First-principles data

[r2SCAN+U+rVV10] TiMnI₄ (P-3m1): total magnetic moment = 0.00 μB per formula unit
[r2SCAN+rVV10] Zr₂AgS₃Cl₃ (P31m): total magnetic moment = 0.00 μB/formula unit